DFT results

When BiScO3 (space group R3c) is calculated with MS1, the formation energy is -2.43 eV per atom.